compound  symmetry  case  theory  result
Mo2SiP  Imm2  -  r²SCAN  EFG Vzz (Si) 2.24 ×10²¹ V/m²; EFG asymmetry (Si) 0.96; EFG Vzz (P) -0.98 ×10²¹ V/m²; EFG asymmetry (P) 0.50
interface between Mg and GaP(110)  -  -  r²SCAN  γ_int 0.0525 J/m2
La4SbTe3  I4/mmm  -  r²SCAN+rVV10  shear modulus 29.3 GPa; Young's modulus E 75.6 GPa; Poisson coefficient 0.29; density ρ 6.47 g/cc; inverse volume compressibility 60.0 GPa; universal elastic anisotropy (AU) 3.4
La3Ni2PtSn3 intermetallic  #189  -  r²SCAN  ρλ figure of merit along the worst transport axis 84.3 ×10⁻¹⁶ Ω m²
AlGeO3  #162  oxygen vacancy (V_{O}), defect formation energy minimized over growth conditions  r²SCAN with HSE06 band edges  defect formation energy at the valence band maximum (q = +2) -1.12 eV; defect formation energy at the valence band maximum (q = +1) 0.23 eV; defect formation energy at the valence band maximum (q = 0) 1.96 eV
HfTaN  P3m1  -  r²SCAN  bare intraband plasma frequency ħω_p 3.59 eV; smallest eigenvalue of the unscreened plasma frequency tensor 3.29 eV; lowest plasmon energy 20.17 eV; percentage of solar radiation absorbed by an opaque slab 46 %; luminous transmittance of a 10 nm thick film 25 %; spectral width of the hyperbolic regime 0.00 eV
Ca14PbGe17O48  #1  -  r²SCAN  density ρ 4.70 g/cc; cohesive energy 5.33 eV per atom
Li5Ni4AlO10  P1  -  r²SCAN+U  shortest Al–O distance 1.87 Å; shortest Ni–O distance 1.89 Å; shortest Li–O distance 2.01 Å